Q: What does r2SCAN meta-GGA give for AlRu6Si5 (Immm, no. 71) (remark: metallic, and in good metals electrons carry most of the heat)?
A: The K/G is 2.31, the speed of sound (longitudinal) is 7.06 km/s, the shear-wave speed c_s is 3.70 km/s, the average acoustic velocity is 4.14 km/s, the T_Debye is 532 K and the lower limit of lattice thermal conductivity is 1.5 W/(m K).

Q: What does r2SCAN meta-GGA give for ScMgPtGa (F-43m) (remark: metallic, and in good metals electrons carry most of the heat)?
A: The K/G is 2.78, the speed of sound (longitudinal) is 4.41 km/s, the shear-wave speed c_s is 2.18 km/s, the average acoustic velocity is 2.44 km/s, the T_Debye is 282 K and the lower limit of lattice thermal conductivity is 0.73 W/(m K).

Q: What does r²SCAN+U give for NiO6Sr2U (P21/c, no. 14)?
A: The K/G is 2.46, the speed of sound (longitudinal) is 5.39 km/s, the shear-wave speed c_s is 2.77 km/s, the average acoustic velocity is 3.10 km/s, the T_Debye is 386 K and the lower limit of lattice thermal conductivity is 1.1 W/(m K).

Task: estimate the r2SCAN meta-GGA result for CoFeSc (Imma, no. 74) (remark: metallic, and in good metals electrons carry most of the heat).
Answer: K/G 1.97, speed of sound (longitudinal) 5.92 km/s, shear-wave speed c_s 3.26 km/s, average acoustic velocity 3.63 km/s, T_Debye 446 K and lower limit of lattice thermal conductivity 1.2 W/(m K)

Q: What does r2SCAN meta-GGA give for CuInIrZr (F-43m, no. 216) (remark: metallic, and in good metals electrons carry most of the heat)?
A: The K/G is 3.66, the speed of sound (longitudinal) is 4.48 km/s, the shear-wave speed c_s is 2.01 km/s, the average acoustic velocity is 2.26 km/s, the T_Debye is 262 K and the lower limit of lattice thermal conductivity is 0.72 W/(m K).

Q: What does r2SCAN meta-GGA give for La3Ru2Zn4 (C2/m, no. 12) (remark: metallic, and in good metals electrons carry most of the heat)?
A: The K/G is 3.37, the speed of sound (longitudinal) is 3.52 km/s, the shear-wave speed c_s is 1.62 km/s, the average acoustic velocity is 1.83 km/s, the T_Debye is 194 K and the lower limit of lattice thermal conductivity is 0.48 W/(m K).

Task: estimate the r²SCAN+U result for Fe3O24P6Sb (R3, no. 146) (remark: metallic, and in good metals electrons carry most of the heat).
Answer: K/G 1.29, speed of sound (longitudinal) 5.14 km/s, shear-wave speed c_s 3.18 km/s, average acoustic velocity 3.50 km/s, T_Debye 441 K and lower limit of lattice thermal conductivity 1.1 W/(m K)

Q: What does r2SCAN meta-GGA give for CaGa2LaPd5 (P4/mmm, no. 123) (remark: metallic, and in good metals electrons carry most of the heat)?
A: The K/G is 2.80, the speed of sound (longitudinal) is 4.22 km/s, the shear-wave speed c_s is 2.07 km/s, the average acoustic velocity is 2.33 km/s, the T_Debye is 261 K and the lower limit of lattice thermal conductivity is 0.66 W/(m K).